CaCo4Ge6 in No. 121 / DFT (r2SCAN) / states at the Fermi level per eV per atom of its element (Ca 3d): 0.11 / states at the Fermi level per eV per atom of its element (Co 3d): 0.58 / states at the Fermi level per eV per atom of its element (Ge 4s): 0.018 / states at the Fermi level per eV per atom of its element (Ge 4p): 0.17
In3B3P5As in No. 156, Ge_In center (site 2 of 3), 1 out of 9 / TM (remark: doubtful: it includes the strain energy of another functional's geometry) / substitution energy: 0.07 eV
Y2H2IBr3 in P3m1 / hybrid DFT (HSE06) / theoretical least direct gap: 4.11 eV / theoretical band gap with spin-orbit coupling: 3.72 eV / theoretical least direct gap with spin-orbit coupling: 3.76 eV
Ag5Mg3F12 in No. 189 / DFT (r2SCAN) (remark: may be too low, without LO-TO splitting) / highest phonon frequency: 464 cm-1
Mg4CdZn3O8 in No. 156, neutral V_O center (site 2 of 8), 48-atom simulation cell / DFT (r2SCAN) / theoretical widest gap near the Fermi level: 1.485 eV / theoretical gap between filled and empty levels: 1.485 eV
BaSrMgP2 in No. 36, for T = 300 K / r2SCAN+rVV10 / cubic forces at classical thermal displacements percent of harmonic: 17 / four phonon percent of heat carrying phonons scattering: 4 / tunnelling percent of conductivity: 3
TaFe3 in No. 160 / DFT (r2SCAN) / plasma frequency: 2.94 eV / rms Fermi velocity: 2.48 ×10⁵ m/s / resistivity times mean free path: 15.7 ×10⁻¹⁶ Ω m² / lowest plasma frequency: 2.65 eV / highest plasma frequency: 3.07 eV / resistivity times mean free path along best axis: 14.5 ×10⁻¹⁶ Ω m²
SBr in No. 41, pressure: 4 GPa / rVV10 / lowest optical phonon at the zone centre (negative if imaginary): 45.56 cm⁻¹